Computed values

At the r2SCAN level, AgPd(BF4)F2 (P1) shows an Ag 4d orbital occupancy per atom of 9.9, an occupied Ag 4d band center relative to the valence band maximum of -1.14 eV, a Pd 4d orbital occupancy per atom of 8.5, an occupied Pd 4d band center relative to the valence band maximum of -1.40 eV, a B 2p orbital occupancy per atom of 0.8 and an occupied B 2p band center relative to the valence band maximum of -7.97 eV.
According to r2SCAN+rVV10, NaAt (Fm-3m) has an At 6p orbital occupancy per atom of 5.7 and an occupied At 6p band center relative to the valence band maximum of -1.03 eV.
According to r2SCAN, As₃Ca₂Ni₇Zn (I4̄m2, tetragonal) has an As 4p orbital occupancy per atom of 4.2 and an occupied As 4p band center relative to the Fermi level of -4.03 eV.
At the r2SCAN level, Au₂CaY (Amm2, orthorhombic) shows an Y 4d orbital occupancy per atom of 2.2, an occupied Y 4d band center relative to the Fermi level of -2.32 eV, an Au 5d orbital occupancy per atom of 9.7 and an occupied Au 5d band center relative to the Fermi level of -4.96 eV.
According to r2SCAN, IrTa₅W₄ (P4/mmm, tetragonal) has a Ta 5d orbital occupancy per atom of 4.0, an occupied Ta 5d band center relative to the Fermi level of -2.56 eV, a W 5d orbital occupancy per atom of 5.0, an occupied W 5d band center relative to the Fermi level of -2.20 eV, an Ir 5d orbital occupancy per atom of 7.9 and an occupied Ir 5d band center relative to the Fermi level of -3.89 eV.
At the r2SCAN+U level, Cl₁₂Np₂Tl₅ (P1, triclinic) shows a Tl 6s orbital occupancy per atom of 2.0, an occupied Tl 6s band center relative to the valence band maximum of -3.34 eV, a Tl 6p orbital occupancy per atom of 0.7, a Np 6d orbital occupancy per atom of 1.8, a Np 5f orbital occupancy per atom of 4.0 and an occupied Np 5f band center relative to the valence band maximum of -1.45 eV.
According to r2SCAN+U, GeHfNi₂O₆ (R3, rhombohedral) has a Ge 4p orbital occupancy per atom of 0.9, an occupied Ge 4p band center relative to the valence band maximum of -5.16 eV, an O 2p orbital occupancy per atom of 5.1 and an occupied O 2p band center relative to the valence band maximum of -3.08 eV.
According to r2SCAN, α-Bi₂Mo₃O₁₂ has an O 2p orbital occupancy per atom of 4.8 and an occupied O 2p band center relative to the valence band maximum of -2.61 eV.
At the r2SCAN level, Co₂La₂Mn (Immm, orthorhombic) shows a La 5d orbital occupancy per atom of 2.5, an occupied La 5d band center relative to the Fermi level of -1.89 eV, a La 4f orbital occupancy per atom of 0.2, an occupied La 4f band center relative to the Fermi level of -1.25 eV, a Mn 3d orbital occupancy per atom of 5.6 and an occupied Mn 3d band center relative to the Fermi level of -2.58 eV.
At the r2SCAN+rVV10 level, Cu₂Ni₂Sb₄Sr₃ (P3̄m1, trigonal) shows a Ni 3d orbital occupancy per atom of 8.9, an occupied Ni 3d band center relative to the Fermi level of -1.71 eV, a Cu 3d orbital occupancy per atom of 9.8, an occupied Cu 3d band center relative to the Fermi level of -3.10 eV, a Sb 5s orbital occupancy per atom of 1.7 and an occupied Sb 5s band center relative to the Fermi level of -9.68 eV.
According to r2SCAN, Pt2SnBi (Pmmn) has a Bi 6s orbital occupancy per atom of 1.9, an occupied Bi 6s band center relative to the Fermi level of -11.11 eV, a Bi 6p orbital occupancy per atom of 3.1 and an occupied Bi 6p band center relative to the Fermi level of -3.66 eV.
At the r2SCAN level, Sr2Pt3Ga4Al (P-4m2) shows a Pt 5d orbital occupancy per atom of 9.1, an occupied Pt 5d band center relative to the Fermi level of -3.49 eV, a Ga 4s orbital occupancy per atom of 1.3, an occupied Ga 4s band center relative to the Fermi level of -6.66 eV, a Ga 4p orbital occupancy per atom of 2.3 and an occupied Ga 4p band center relative to the Fermi level of -3.19 eV.
At the r2SCAN level, Ca₂Cu₉Y (R3̄m, rhombohedral) shows an Y 4d orbital occupancy per atom of 2.2, an occupied Y 4d band center relative to the Fermi level of -2.72 eV, a Cu 3d orbital occupancy per atom of 9.8 and an occupied Cu 3d band center relative to the Fermi level of -3.22 eV.
At the r2SCAN level, MgZn₆Zr₅ (Immm, orthorhombic) shows a Zr 4d orbital occupancy per atom of 3.6, an occupied Zr 4d band center relative to the Fermi level of -1.70 eV, a Zn 3d orbital occupancy per atom of 9.9 and an occupied Zn 3d band center relative to the Fermi level of -7.31 eV.
According to r2SCAN, La6Ag2O (P21/c) has a La 5d orbital occupancy per atom of 2.1, an occupied La 5d band center relative to the Fermi level of -1.23 eV, a La 4f orbital occupancy per atom of 0.1, an occupied La 4f band center relative to the Fermi level of -1.59 eV, an Ag 4d orbital occupancy per atom of 9.7 and an occupied Ag 4d band center relative to the Fermi level of -5.34 eV.
At the r2SCAN level, Al₈LaSc₃ (R3m, rhombohedral) shows an Al 3p orbital occupancy per atom of 2.3 and an occupied Al 3p band center relative to the Fermi level of -3.26 eV.
At the r2SCAN level, SrIn4Ga2 (Cmmm) shows a Ga 4p orbital occupancy per atom of 2.4 and an occupied Ga 4p band center relative to the Fermi level of -3.09 eV.
According to r2SCAN, AcInMgZn₂ (I4̄m2, tetragonal) has an Ac 6d orbital occupancy per atom of 2.8, an occupied Ac 6d band center relative to the Fermi level of -1.89 eV, an Ac 5f orbital occupancy per atom of 0.4, an occupied Ac 5f band center relative to the Fermi level of -2.23 eV, a Zn 3d orbital occupancy per atom of 9.9 and an occupied Zn 3d band center relative to the Fermi level of -7.26 eV.
According to r2SCAN+U, Fe3(PO4)2(OH)2 (P21/c) has a Fe 3d orbital occupancy per atom of 5.8, an occupied Fe 3d band center relative to the valence band maximum of -5.80 eV, a H 1s orbital occupancy per atom of 0.3, an occupied H 1s band center relative to the valence band maximum of -7.32 eV, a P 3p orbital occupancy per atom of 1.0 and an occupied P 3p band center relative to the valence band maximum of -6.54 eV.
At the r2SCAN level, Ge₂PdZr₂ (C2/m, monoclinic) shows a Zr 4d orbital occupancy per atom of 3.1, an occupied Zr 4d band center relative to the Fermi level of -2.21 eV, a Pd 4d orbital occupancy per atom of 9.2, an occupied Pd 4d band center relative to the Fermi level of -4.05 eV, a Ge 4s orbital occupancy per atom of 1.3 and an occupied Ge 4s band center relative to the Fermi level of -9.50 eV.
At the r2SCAN level, Cu₂RuZr₃ (P3̄m1, trigonal) shows a Zr 4d orbital occupancy per atom of 3.1, an occupied Zr 4d band center relative to the Fermi level of -2.27 eV, a Ru 4d orbital occupancy per atom of 7.4, an occupied Ru 4d band center relative to the Fermi level of -2.63 eV, a Cu 3d orbital occupancy per atom of 9.6 and an occupied Cu 3d band center relative to the Fermi level of -3.37 eV.
At the r2SCAN+rVV10 level, AuHgRbS₂ (P2/c, monoclinic) shows a Rb 4p orbital occupancy per atom of 6.0, an occupied Rb 4p band center relative to the valence band maximum of -11.02 eV, a Hg 5d orbital occupancy per atom of 10, an occupied Hg 5d band center relative to the valence band maximum of -6.73 eV, an Au 5d orbital occupancy per atom of 9.5 and an occupied Au 5d band center relative to the valence band maximum of -3.47 eV.
According to r2SCAN, Lu3Cu4Ge4 (Immm) has a Lu 5d orbital occupancy per atom of 2.3, an occupied Lu 5d band center relative to the Fermi level of -3.14 eV, a Lu 4f orbital occupancy per atom of 14, an occupied Lu 4f band center relative to the Fermi level of -5.02 eV, a Cu 3d orbital occupancy per atom of 9.7 and an occupied Cu 3d band center relative to the Fermi level of -3.51 eV.
At the r2SCAN level, FeGa₂Pd (P4/mmm, tetragonal) shows a Ga 4p orbital occupancy per atom of 2.3 and an occupied Ga 4p band center relative to the Fermi level of -4.28 eV.
According to r2SCAN, Y3PdIn2Al3 (P-62m) has an Y 4d orbital occupancy per atom of 2.1, an occupied Y 4d band center relative to the Fermi level of -2.13 eV, a Pd 4d orbital occupancy per atom of 9.2, an occupied Pd 4d band center relative to the Fermi level of -3.85 eV, an In 5s orbital occupancy per atom of 1.0 and an occupied In 5s band center relative to the Fermi level of -6.21 eV.
According to r2SCAN+rVV10, Br₈K₃PbRb₃ (R3̄m, rhombohedral) has a Pb 6p orbital occupancy per atom of 1.4, a Br 4p orbital occupancy per atom of 5.7 and an occupied Br 4p band center relative to the valence band maximum of -1.18 eV.
At the r2SCAN+rVV10 level, LaRb₃S₆Sm₂ (C2/m, monoclinic) shows a Rb 4p orbital occupancy per atom of 6.0, an occupied Rb 4p band center relative to the valence band maximum of -9.90 eV, a La 5d orbital occupancy per atom of 1.7, a La 4f orbital occupancy per atom of 0.2, an occupied La 4f band center relative to the valence band maximum of -0.69 eV and a Sm 5d orbital occupancy per atom of 1.8.
At the r2SCAN level, CuPdSe (C2/m) shows a Cu 3d orbital occupancy per atom of 9.7, an occupied Cu 3d band center relative to the Fermi level of -2.71 eV, a Pd 4d orbital occupancy per atom of 9.3, an occupied Pd 4d band center relative to the Fermi level of -2.71 eV, a Se 4p orbital occupancy per atom of 4.4 and an occupied Se 4p band center relative to the Fermi level of -4.23 eV.
At the r2SCAN+rVV10 level, C₁₂H₂₀OS₄ (P1̄, triclinic) shows a S 3p orbital occupancy per atom of 3.6 and an occupied S 3p band center relative to the valence band maximum of -3.37 eV.
According to r2SCAN, CeMg₃ (Fm3̄m, cubic) has a Ce 5d orbital occupancy per atom of 3.5, an occupied Ce 5d band center relative to the Fermi level of -1.47 eV, a Ce 4f orbital occupancy per atom of 1.2 and an occupied Ce 4f band center relative to the Fermi level of -0.53 eV.
At the r2SCAN level, Ag₂Au₁₀Sr (Fmmm, orthorhombic) shows an Ag 4d orbital occupancy per atom of 9.8, an occupied Ag 4d band center relative to the Fermi level of -4.79 eV, an Au 5d orbital occupancy per atom of 9.8 and an occupied Au 5d band center relative to the Fermi level of -4.16 eV.
According to r2SCAN, Co₂Ga₄NiY (R3̄m, rhombohedral) has an Y 4d orbital occupancy per atom of 2.1, an occupied Y 4d band center relative to the Fermi level of -2.12 eV, a Co 3d orbital occupancy per atom of 7.9, an occupied Co 3d band center relative to the Fermi level of -2.09 eV, a Ni 3d orbital occupancy per atom of 8.9 and an occupied Ni 3d band center relative to the Fermi level of -2.34 eV.